First-principles data

Formula, Space group, Case, Functional, Result, measured
sphalerite-type CdTe, -, -, Stillinger-Weber (force field), "speed of sound (longitudinal, polycrystalline) 2.894 km/s; polycrystalline shear wave velocity 1.627 km/s; elastic Debye temperature θD 165.7 K", "longitudinal speed of sound 3.08 km/s, transverse speed of sound 1.7 km/s (zincblende, 300 K), Debye temperature 160 K (zincblende, calorimetric, low-temperature limit)"
zinc-blende AlP, F-43m, -3% biaxial strain in the (001) plane, DFT (PBEsol), ρ_calc 2.431 g/cm^3; mean NN distance 2.345 Å; shortest Al–X distance (X in the first shell) 2.345 Å; longest center-to-vertex distance in the Al coordination polyhedron 2.345 Å; εzz (z normal to the (001) plane) 2.982 %, "unstrained AlP (cubic, F-43m): density 2.4 g/cm³ (300 K)"